Simulation summary

SrMgTi$_2$SnO$_8$ in Cm by rigid-ion Morse (force field) -> unit-cell volume 348.4 Å³, number of formula units Z 2, volume per atom 13.40 Å³